- SrLa2MnO6 [Pc]: r2SCAN+U volumetric mass density 6.09 g/cc, ΔE vs. competing phases 83 meV atom⁻¹